First-principles data

G₀W₀@r2SCAN (with r2SCAN's spin-orbit coupling added) run on rhombohedral ordered In0.5Al0.5As in R3m finished: computed min. direct gap (G0W0, incl. SOC) = 1.39 eV, computed G0W0+SOC direct–fundamental gap difference = 0.00 eV
G₀W₀@r2SCAN (with r2SCAN's spin-orbit coupling added) run on orthorhombic GaMg2AgS4 in Pmn21 finished: computed min. direct gap (G0W0, incl. SOC) = 3.91 eV, computed G0W0+SOC direct–fundamental gap difference = 0.00 eV
G₀W₀@r2SCAN (with r2SCAN's spin-orbit coupling added) run on Ba2HgTeO6 in C2/m finished: computed min. direct gap (G0W0, incl. SOC) = 2.84 eV, computed G0W0+SOC direct–fundamental gap difference = 0.41 eV
G₀W₀@r2SCAN (with r2SCAN's spin-orbit coupling added) run on orthorhombic CaSrGe in Pnma finished: computed min. direct gap (G0W0, incl. SOC) = 1.03 eV, computed G0W0+SOC direct–fundamental gap difference = 0.02 eV
G₀W₀@r2SCAN (with r2SCAN's spin-orbit coupling added) run on rhombohedral Zn2Mg9As4Te5 in R-3m finished: computed min. direct gap (G0W0, incl. SOC) = 2.02 eV, computed G0W0+SOC direct–fundamental gap difference = 0.72 eV
G₀W₀@r2SCAN (with r2SCAN's spin-orbit coupling added) run on wolframite-type scandium niobate in P2/c finished: computed min. direct gap (G0W0, incl. SOC) = 5.52 eV, computed G0W0+SOC direct–fundamental gap difference = 0.04 eV
G₀W₀@r2SCAN run on hexagonal SiC (silicon carbide) in P63 finished: computed min. direct gap (G0W0, incl. SOC) = 4.24 eV, computed G0W0+SOC direct–fundamental gap difference = 0.51 eV
G₀W₀@r2SCAN (with r2SCAN's spin-orbit coupling added) run on monoclinic Rb2Se2O7 in C2/c finished: computed min. direct gap (G0W0, incl. SOC) = 7.16 eV, computed G0W0+SOC direct–fundamental gap difference = 0.05 eV